Simulation summary

When lithium nickel titanium oxide (Li4NiTiO6) (C2, No. 5) is calculated with r2SCAN+U shifted to the HSE06 gap, the onset of direct absorption at 1 per μm is 3.42 eV, the computed onset above band gap is 0.31 eV, the onset of direct absorption at 10 per μm is 3.49 eV, the direct absorption at 589 nm is 0.00 per μm and the efficiency of an ideal solar cell 0.5 μm thick by direct absorption is 1.4 %.
When rubidium magnesium gold telluride (RbMgAuTe2) (Cmme, No. 67) is calculated with r2SCAN+rVV10 shifted to the HSE06 gap, the onset of direct absorption at 1 per μm is 3.04 eV, the computed onset above band gap is 0.26 eV, the onset of direct absorption at 10 per μm is 3.53 eV, the direct absorption at 589 nm is 0.00 per μm and the efficiency of an ideal solar cell 0.5 μm thick by direct absorption is 3.8 %.
We ran r2SCAN shifted to the HSE06 gap on Ca2AcSbO6 (Pc, No. 7) and found that its onset of direct absorption at 1 per μm is 5.88 eV, its computed onset above band gap is 0.37 eV, its onset of direct absorption at 10 per μm is 6.34 eV, its direct absorption at 589 nm is 0.00 per μm and its efficiency of an ideal solar cell 0.5 μm thick by direct absorption is 0.0 %.
We ran r2SCAN shifted to the HSE06 gap on Cs2H6TeO6Cl2 (P21/c) and found that its onset of direct absorption at 1 per μm is 5.26 eV, its computed onset above band gap is 0.05 eV, its onset of direct absorption at 10 per μm is 5.70 eV, its direct absorption at 589 nm is 0.00 per μm and its efficiency of an ideal solar cell 0.5 μm thick by direct absorption is 0.0 %.
When Sr3Lu2O6 (I4/mmm) is calculated with r2SCAN shifted to the HSE06 gap, the onset of direct absorption at 1 per μm is 5.10 eV, the computed onset above band gap is 0.86 eV, the onset of direct absorption at 10 per μm is 5.58 eV, the direct absorption at 589 nm is 0.00 per μm and the efficiency of an ideal solar cell 0.5 μm thick by direct absorption is 0.0 %.
When C14H12Br2CoO6 (C2/c, No. 15) is calculated with r2SCAN+rVV10 shifted to the HSE06 gap, the onset of direct absorption at 1 per μm is 3.11 eV, the computed onset above band gap is 0.23 eV, the onset of direct absorption at 10 per μm is 3.79 eV, the direct absorption at 589 nm is 0.00 per μm and the efficiency of an ideal solar cell 0.5 μm thick by direct absorption is 4.5 %.
We ran r2SCAN+rVV10 shifted to the HSE06 gap on rubidium calcium copper chloride (RbCaCuCl4) (P21/m, No. 11) and found that its onset of direct absorption at 1 per μm is 4.86 eV, its computed onset above band gap is 0.42 eV, its onset of direct absorption at 10 per μm is 5.82 eV, its direct absorption at 589 nm is 0.00 per μm and its efficiency of an ideal solar cell 0.5 μm thick by direct absorption is 0.0 %.
When MgGeO3 (P21/m) is calculated with r2SCAN+rVV10 shifted to the HSE06 gap, the onset of direct absorption at 1 per μm is 5.30 eV, the computed onset above band gap is 0.22 eV, the onset of direct absorption at 10 per μm is 5.94 eV, the direct absorption at 589 nm is 0.00 per μm and the efficiency of an ideal solar cell 0.5 μm thick by direct absorption is 0.0 %.
We ran r2SCAN shifted to the HSE06 gap on gadolinium molybdenum oxide (Gd2Mo4O15) (P-1, No. 2) and found that its onset of direct absorption at 1 per μm is 3.89 eV, its computed onset above band gap is 0.07 eV, its onset of direct absorption at 10 per μm is 4.79 eV, its direct absorption at 589 nm is 0.00 per μm and its efficiency of an ideal solar cell 0.5 μm thick by direct absorption is 0.1 %.
We ran r2SCAN+rVV10 shifted to the HSE06 gap on C5H4CoNO3P (P21/c, No. 14) and found that its onset of direct absorption at 1 per μm is 4.02 eV, its computed onset above band gap is 0.30 eV, its onset of direct absorption at 10 per μm is 4.28 eV, its direct absorption at 589 nm is 0.00 per μm and its efficiency of an ideal solar cell 0.5 μm thick by direct absorption is 0.1 %.
We ran r2SCAN+U shifted to the HSE06 gap on Li2VF5·H2O (P-1, No. 2) and found that its onset of direct absorption at 1 per μm is 3.81 eV, its computed onset above band gap is 0.12 eV, its onset of direct absorption at 10 per μm is 7.38 eV, its direct absorption at 589 nm is 0.00 per μm and its efficiency of an ideal solar cell 0.5 μm thick by direct absorption is 0.2 %.
When rubidium praseodymium gadolinium oxide (Rb2PrGdO4) (P-3m1, No. 164) is calculated with r2SCAN shifted to the HSE06 gap (remark: 4f levels left out), the onset of direct absorption at 1 per μm is 5.10 eV, the computed onset above band gap is 0.21 eV, the onset of direct absorption at 10 per μm is 5.39 eV, the direct absorption at 589 nm is 0.00 per μm and the efficiency of an ideal solar cell 0.5 μm thick by direct absorption is 0.0 %.
When Ga2ZrBr4Cl2 (C2/m, No. 12) is calculated with r2SCAN+rVV10 shifted to the HSE06 gap, the onset of direct absorption at 1 per μm is 3.44 eV, the computed onset above band gap is 0.36 eV, the onset of direct absorption at 10 per μm is 3.53 eV, the direct absorption at 589 nm is 0.00 per μm and the efficiency of an ideal solar cell 0.5 μm thick by direct absorption is 1.5 %.
When C11H14Cl3NO6 (P21, No. 4) is calculated with r2SCAN+rVV10 shifted to the HSE06 gap, the onset of direct absorption at 1 per μm is 5.55 eV, the computed onset above band gap is 0.06 eV, the onset of direct absorption at 10 per μm is 5.95 eV, the direct absorption at 589 nm is 0.00 per μm and the efficiency of an ideal solar cell 0.5 μm thick by direct absorption is 0.0 %.
We ran r2SCAN shifted to the HSE06 gap on BaCd2(PO4)2 (R-3, No. 148) and found that its onset of direct absorption at 1 per μm is 5.42 eV, its computed onset above band gap is 0.94 eV, its onset of direct absorption at 10 per μm is 6.23 eV, its direct absorption at 589 nm is 0.00 per μm and its efficiency of an ideal solar cell 0.5 μm thick by direct absorption is 0.0 %.
We ran r2SCAN shifted to the HSE06 gap on CaSnSi4O10 (P4/ncc, No. 130) and found that its onset of direct absorption at 1 per μm is 4.79 eV, its computed onset above band gap is 0.12 eV, its onset of direct absorption at 10 per μm is 5.29 eV, its direct absorption at 589 nm is 0.00 per μm and its efficiency of an ideal solar cell 0.5 μm thick by direct absorption is 0.0 %.
When K2La(NO3)5·2H2O (Fdd2, No. 43) is calculated with r2SCAN shifted to the HSE06 gap, the onset of direct absorption at 1 per μm is 5.65 eV, the computed onset above band gap is 0.03 eV, the onset of direct absorption at 10 per μm is 6.54 eV, the direct absorption at 589 nm is 0.00 per μm and the efficiency of an ideal solar cell 0.5 μm thick by direct absorption is 0.0 %.
When Sc3(SeO3)4F (P63, No. 173) is calculated with r2SCAN shifted to the HSE06 gap, the onset of direct absorption at 1 per μm is 5.88 eV, the computed onset above band gap is 0.06 eV, the onset of direct absorption at 10 per μm is 5.91 eV, the direct absorption at 589 nm is 0.00 per μm and the efficiency of an ideal solar cell 0.5 μm thick by direct absorption is 0.0 %.
We ran r2SCAN+rVV10 shifted to the HSE06 gap on CaB5O8(OH)·H2O (P21/c, No. 14) and found that its onset of direct absorption at 1 per μm is 8.07 eV, its computed onset above band gap is 0.74 eV, its onset of direct absorption at 10 per μm is 8.82 eV, its direct absorption at 589 nm is 0.00 per μm and its efficiency of an ideal solar cell 0.5 μm thick by direct absorption is 0.0 %.
When cesium cobalt fluoride (CsCoF3) (C2/m, No. 12) is calculated with r2SCAN+U shifted to the HSE06 gap, the onset of direct absorption at 1 per μm is 4.89 eV, the computed onset above band gap is 0.07 eV, the onset of direct absorption at 10 per μm is 4.94 eV, the direct absorption at 589 nm is 0.00 per μm and the efficiency of an ideal solar cell 0.5 μm thick by direct absorption is 0.0 %.
We ran r2SCAN shifted to the HSE06 gap on strontium beryllium protactinium nitride (SrBePaN3) (P21/m, No. 11) and found that its onset of direct absorption at 1 per μm is 3.38 eV, its computed onset above band gap is 0.27 eV, its onset of direct absorption at 10 per μm is 3.61 eV, its direct absorption at 589 nm is 0.00 per μm and its efficiency of an ideal solar cell 0.5 μm thick by direct absorption is 1.6 %.
We ran r2SCAN shifted to the HSE06 gap on CaGeWO6 (P-31c, No. 163) and found that its onset of direct absorption at 1 per μm is 4.45 eV, its computed onset above band gap is 0.30 eV, its onset of direct absorption at 10 per μm is 4.79 eV, its direct absorption at 589 nm is 0.00 per μm and its efficiency of an ideal solar cell 0.5 μm thick by direct absorption is 0.0 %.
When scheelite-type SrMoO4 (I41/a) is calculated with r2SCAN shifted to the HSE06 gap, the onset of direct absorption at 1 per μm is 5.49 eV, the computed onset above band gap is 0.25 eV, the onset of direct absorption at 10 per μm is 5.67 eV, the direct absorption at 589 nm is 0.00 per μm and the efficiency of an ideal solar cell 0.5 μm thick by direct absorption is 0.0 %.
We ran r2SCAN+rVV10 shifted to the HSE06 gap on CeI2F (P63/mmc, No. 194) and found that its onset of direct absorption at 1 per μm is 3.57 eV, its computed onset above band gap is 0.00 eV, its onset of direct absorption at 10 per μm is 5.42 eV, its direct absorption at 589 nm is 0.00 per μm and its efficiency of an ideal solar cell 0.5 μm thick by direct absorption is 0.5 %.